DFT results

compound; symmetry; method; result; experiment
tin monosulfide; I4/m, #87; r2SCAN+rVV10; "hole effective mass m_h* in the (001) plane 0.31 m₀; m*_h,∥c 4.2 m₀"; SnS (orthorhombic, Pnma): hole mass = 0.2 m_e (single crystal, in the basal plane, infrared free-carrier reflection), hole mass = 0.95 m_e (density-of-states)
HoCe₂Rb₃S₆; C2/m, #12; r2SCAN+rVV10; "m_h* (∥ b) 37 m₀; hole mass along the a-axis 38 m₀"; -
C₁₃H₁₅F₅OZn; P1̄, #2; r2SCAN+rVV10; hole mass along the a-axis 24 m₀; -
Li3NdTb2Se6; C2/m; r²SCAN; "hole effective mass perpendicular to the ab plane 0.34 m₀; m_h* (∥ b) 1.9 m₀; hole mass along the a-axis 1.9 m₀"; -
K3Ag2CeBr9; P-3m1; r2SCAN+rVV10; "hole effective mass m_h* in the (001) plane 2.5 m₀; m*_h,∥c 4.7 m₀"; -
C₁₆H₁₂Cl₂N₄Zn; P1̄, #2; r2SCAN+rVV10; "hole mass m_h at 7 degrees from [011] 3.2 m₀; hole mass m_h at 12 degrees from [111̄] 19 m₀"; -
YHIBr; R3m, #160; r2SCAN+rVV10; "hole effective mass m_h* in the (001) plane 0.88 m₀; m*_h,∥c 1.5 m₀"; -
SnCaRa; Pnma, #62; r²SCAN; "m_h* (∥ b) 0.72 m₀; hole mass along the a-axis 0.93 m₀; m*_h,∥c 3.4 m₀"; -
TlLiO; Pmmn, #59; r2SCAN+rVV10; "m*_h,∥c 0.44 m₀; hole mass along the a-axis 2.0 m₀; m_h* (∥ b) 2.9 m₀"; -
AgMnBr3; C2/m; r2SCAN+U+rVV10; "hole mass along the a-axis 0.90 m₀; m_h* (∥ b) 1.6 m₀"; -
TaScMg₂O₆; R3, #146; r²SCAN; "hole effective mass m_h* in the (001) plane 2.6 m₀; m*_h,∥c 2.9 m₀"; -
GaPdTlF₆; P312, #149; r²SCAN; "hole effective mass m_h* in the (001) plane 7.8 m₀; m*_h,∥c 8.2 m₀"; -
magnesium carbonate; P321, #150; r²SCAN; hole effective mass m_h* in the (001) plane 2.3 m₀; -
Al₂TlRbBr₈; R3̄, #148; r2SCAN+rVV10; "hole effective mass m_h* in the (001) plane 2.1 m₀; m*_h,∥c 7.2 m₀"; -
UAc₂Sr₃N₆; C2/m, #12; r²SCAN; "m_h* (∥ b) 1.1 m₀; hole eff. mass (8° from a) 1.8 m₀; hole effective mass at 8° from the c* axis 3.4 m₀"; -
Cs2AcPu2O7; P1; r²SCAN; hole mass along the a-axis 5.5 m₀; -
Tl₂OHBr; P2₁/m, #11; r2SCAN+rVV10; "hole effective mass at 4° from the c* axis 0.57 m₀; hole eff. mass (4° from a) 0.74 m₀; m_h* (∥ b) 1.1 m₀"; -
UNa₂Br₆; P3̄m1, #164; r2SCAN+U; "hole effective mass m_h* in the (001) plane 49 m₀; m*_h,∥c 9.6 m₀"; -
PaNd₃K₃S₈; R3̄m, #166; r2SCAN+rVV10; hole effective mass m_h* in the (001) plane 32 m₀; -
AcGeMoO₆; P312, #149; r2SCAN+U; "hole effective mass m_h* in the (001) plane 3.2 m₀; m*_h,∥c 8.4 m₀"; -
AgLaO₂; P6₃/mmc, #194; r²SCAN; "hole effective mass m_h* in the (001) plane 3.5 m₀; m*_h,∥c 4.7 m₀"; -
GaGeCl; Cmcm, #63; r2SCAN+rVV10; "hole mass along the a-axis 0.059 m₀; m*_h,∥c 2.4 m₀; m_h* (∥ b) 6.1 m₀"; -
Ag₃TeS₃Cl; R3m, #160; r2SCAN+rVV10; "hole effective mass m_h* in the (001) plane 1.2 m₀; m*_h,∥c 0.86 m₀"; -